Computed values

r²SCAN, intrinsic part, bands filled at 300 K gives LiGaGe in P63mc an unconventional spin Hall conductivity (r²SCAN, spin polarisation along the spin flow) of 6 ħ/e S/cm and an intrinsic spin Hall conductivity calculated with r²SCAN of 10 ħ/e S/cm.